{"formula": "silver zinc gallium selenide AgZnGaSe3", "sg": "C222_1", "case": "temperature: 600, bands: hse06, carriers: electrons, doping: 19", "xc": "AMSET without the carriers' screening of phonons (r²SCAN's bands fitted to HSE06's, with spin-orbit coupling)", "Seebeck coefficient with 10¹⁹ electrons per cm³ at 600 K by AMSET [μV/K]": -148}